Simulation summary

* Co2Ir3 (R-3m), 193Ir Mössbauer spectrum: r2SCAN average isomer shift relative to Ir metal 0.54 mm/s
* ordered CaIrIn1.5Ga0.5 (No. 8), 193Ir Mössbauer resonance: r2SCAN average isomer shift relative to Ir metal 0.41 mm/s